Calculated properties

Holes in CsYMo2O8 (P2/c) was studied in r²SCAN+SOC, where its Seebeck coefficient at room temperature and a carrier concentration of 1e+18 cm⁻³ equals 726 uV/K, its Seebeck coefficient at room temperature and a carrier concentration of 1e+19 cm⁻³ equals 528 uV/K, its Seebeck coefficient at room temperature and a carrier concentration of 1e+20 cm⁻³ equals 334 uV/K and its Seebeck coefficient at room temperature and a carrier concentration of 1e+21 cm⁻³ equals 156 uV/K. Within r²SCAN+SOC, holes in the valence band of Ga₃AlN₄ (gallium aluminum nitride) (Pm, monoclinic) is found to have a Seebeck coefficient at room temperature and a carrier concentration of 1e+18 cm⁻³ of 596 uV/K, a Seebeck coefficient at room temperature and a carrier concentration of 1e+19 cm⁻³ of 400 uV/K, a Seebeck coefficient at room temperature and a carrier concentration of 1e+20 cm⁻³ of 221 uV/K and a Seebeck coefficient at room temperature and a carrier concentration of 1e+21 cm⁻³ of 89 uV/K. Conduction-band electrons in hafnium pentatelluride (Cmcm, orthorhombic) was studied in HSE06+SOC, where its Seebeck coefficient at room temperature and a carrier concentration of 1e+18 cm⁻³ equals -151 uV/K, its Seebeck coefficient at room temperature and a carrier concentration of 1e+19 cm⁻³ equals -239 uV/K, its Seebeck coefficient at room temperature and a carrier concentration of 1e+20 cm⁻³ equals -140 uV/K and its Seebeck coefficient at room temperature and a carrier concentration of 1e+21 cm⁻³ equals -55 uV/K. Within r²SCAN+SOC, electrons in Ba3B2N4 (P212121) is found to have a Seebeck coefficient at room temperature and a carrier concentration of 1e+18 cm⁻³ of -540 uV/K, a Seebeck coefficient at room temperature and a carrier concentration of 1e+19 cm⁻³ of -342 uV/K and a Seebeck coefficient at room temperature and a carrier concentration of 1e+20 cm⁻³ of -155 uV/K.